Calculated properties

[DFT-PBEsol] Sc-Zr-Co compound Sc2ZrCo3 [P4/mmm]: cell volume = 90.05 Å³, number of atoms in the cell = 6
[BLYP] CaNi3Si2 [P6/mmm]: cell volume = 88.89 Å³, number of formula units Z = 1
[DFT-PBEsol] Cu2ZnSiS4 [Fmm2]: cell volume (Z = 4) = 565.4 Å³
[r2SCAN+rVV10] rubidium gallium antimonide (RbGaSb2) [Cc]: cell volume = 1118 Å³, number of atoms in the cell = 32